DFT results

[r2SCAN] Ba3GeO in Pnma: maximum distance from O to its first-shell neighbors = 2.752 angstrom
[HSE06] wolframite-type NiMoO4, uniaxial strain ε = +1.2% along [100] (remark: not the ground state): maximum distance from O to its first-shell neighbors = 2.154 angstrom, average transverse strain = -0.363 %
[HSE06] Pb3MoO6 in No. 12, ε_biax = -3% in the (001) plane: maximum distance from O to its first-shell neighbors = 1.943 angstrom, relative change in the (001) interplanar spacing = 3.420 %